DFT-r2SCAN predicts that K4Mo14N21 [P-6] has a cell volume V of 484.4 Å³ and a number of atoms in the cell of 39. DFT-r2SCAN predicts that Zr4NbC5 [C2/m] has a unit cell volume (Z = 2) of 253.0 Å³ and a volume per atom of 12.65 Å³. DFT-r2SCAN gives Ba4Bi3InO12 [Im-3m] a conventional cell volume (40 atoms) of 636.8 Å³. DFT-r2SCAN gives Sr2CoMnO5 [Pmc21] a volume of the unit cell (18 atoms) of 236.5 Å³.